First-principles data

compound	space group	theory	result
Ba2SnTiO6	Fm-3m	rSCAN	unit-cell volume (Z = 4) 534.8 Å³
tetragonal YBaCuMnO$_5$	P4mm	PBEsol	unit cell volume 111.5 Å³; number of formula units Z 1; volume per atom 12.39 Å³
monoclinic Pb$_2$CdRuO$_6$	P2$_1$/c	r2SCAN	volume of the conventional unit cell 268.6 Å³; number of formula units Z 2
tetragonal LaBaO$_2$Br	I4mm	PBEsol	cell volume V 232.3 Å³; number of formula units Z 2
CdZnO2	Cm	r2SCAN	cell volume (16 atoms) 224.0 Å³; volume per atom 14.00 Å³
orthorhombic AgAuSn$_8$	C222	r2SCAN	cell volume V (20 atoms) 512.7 Å³
tetragonal Sr$_2$ZrOsO$_6$	P4/mmm	MACE-MPA-0 (machine-learned potential)	volume of the conventional unit cell 137.6 Å³; number of atoms in the cell 10
rhombohedral BaAl$_2$TiO$_6$	R32	HSE06	unit cell volume (hexagonal axes) 322.5 Å³; number of formula units Z 3
monoclinic Mg$_3$MoN$_4$	C2/m	r2SCAN+D3(BJ)	unit cell volume (32 atoms) 382.8 Å³
orthorhombic Na$_2$ZnSe$_2$	Cmc2$_1$	r2SCAN+rVV10	cell volume V (20 atoms) 452.0 Å³
monoclinic AgAu$_2$Zn$_4$	P2$_1$/m	r2SCAN	volume of the unit cell (Z = 2) 222.3 Å³
rhombohedral CaAlGeH	R$\bar{3}$m	r2SCAN+rVV10	cell volume (hexagonal axes, Z = 6) 446.2 Å³
trigonal Pb$_3$Si	P3m1	PBEsol	unit-cell volume (4 atoms) 147.3 Å³
monoclinic NaLaCrOsO$_6$	P2$_1$	r2SCAN+U	conventional cell volume (Z = 2) 231.6 Å³; volume per atom 11.58 Å³
cubic TiCo$_2$Be	Fm$\bar{3}$m	MACE-MPA-0 (machine-learned potential)	volume of the conventional unit cell 174.8 Å³; number of formula units Z 4
rhombohedral BaSr$_2$TiCrO$_8$	R3m	PET-OMAD-S (machine-learned potential)	conventional cell volume (hexagonal axes, Z = 3) 579.9 Å³
orthorhombic GaB$_7$P$_8$	Pmm2	GFN1-xTB (tight binding)	volume of the conventional unit cell 282.3 Å³; number of formula units Z 1
wadsleyite (Mg2SiO4)	Imma	r2SCAN	unit cell volume 535.4 Å³; number of atoms in the cell 56
NbReSi	Pnma	r2SCAN	unit-cell volume (12 atoms) 182.4 Å³
tetragonal BaCrN$_2$	I$\bar{4}$2d	r2SCAN	volume of the unit cell (16 atoms) 250.9 Å³
orthorhombic HfV$_2$Si$_3$	Cmmm	PET-OMAD-S (machine-learned potential)	unit cell volume (Z = 2) 169.6 Å³
tetragonal GaAlN$_2$	P$\bar{4}$m2	PBEsol	volume of the conventional unit cell 87.33 Å³; number of formula units Z 2; volume per atom 10.92 Å³
trigonal KYTe$_2$	P$\bar{3}$m1	PBEsol	unit cell volume (4 atoms) 139.1 Å³
trigonal InGaSeS	P3m1	PBE+D3(BJ)	unit cell volume 202.5 Å³; number of formula units Z 2
Sc4CAs2	I4/mmm	r2SCAN+SOC	unit cell volume (14 atoms) 261.3 Å³
tetragonal Mg$_2$Mn$_3$Pt$_5$	P4/m	r2SCAN	unit cell volume 300.6 Å³; number of formula units Z 2
LiSrP	P-6m2	LAK	volume of the unit cell (Z = 1) 68.10 Å³
tetragonal Al	I4$_1$/amd	LDA	cell volume V 73.93 Å³; number of atoms in the cell 4; volume per atom 18.48 Å³
tetragonal PbCd$_4$Se$_5$	I$\bar{4}$	PET-OMAD-S (machine-learned potential)	volume of the unit cell (Z = 2) 600.0 Å³
orthorhombic Ba$_4$CuAu$_3$As$_4$	Imm2	MACE-MPA-0 (machine-learned potential)	volume of the conventional unit cell (24 atoms) 662.5 Å³
D024 HfPt$_3$	P6$_3$/mmc	r2SCAN	unit cell volume 257.4 Å³; number of formula units Z 4
monoclinic In$_7$GaP$_6$As$_2$	Pm	LDA	unit cell volume (16 atoms) 394.3 Å³